Calculated properties

Compound & Symmetry & Method & Result \\
\hline
Sr3AsBr3 & Pm-3m, no. 221 & DFT-PBEsol & volume of the conventional unit cell (Z = 1) 236.6 Å³ \\
SnTi3Pb2SrBa5O18 & P1, no. 1 & DFT (r2SCAN) & volume of the conventional unit cell (30 atoms) 417.6 Å³ \\
Zn2Mg2BeTe5 & R3m, no. 160 & HISS & volume of the conventional unit cell (hexagonal axes, Z = 3) 873.8 Å³; volume per atom 29.13 Å³ \\
Al2RuCa & P4/mmm, no. 123 & DFT-PBEsol & volume of the conventional unit cell (Z = 1) 71.29 Å³ \\
InNbTi2 & Fm-3m, no. 225 & r²SCAN+rVV10 & volume of the conventional unit cell (Z = 4) 284.1 Å³ \\
rock-salt LaAs & - & PET-OMAD-S (machine-learned potential) & volume of the conventional unit cell (8 atoms) 231.3 Å³ \\
Hg3Li2S4 & P-1, no. 2 & r²SCAN+rVV10 & volume of the conventional unit cell (Z = 1) 193.8 Å³ \\
KIBr2 & R-3m & DFT (r2SCAN) & volume of the conventional unit cell (hexagonal axes, Z = 3) 442.1 Å³ \\